Formula, Space group, Theory, Energy above hull [meV/atom], Cohesive energy [eV/atom], Density [g/cm³], Formation energy with spin-orbit coupling [eV/atom]
Mg4TeSe2S, P-4m2, r2SCAN+rVV10, 48, 3.65, 3.22, -1.368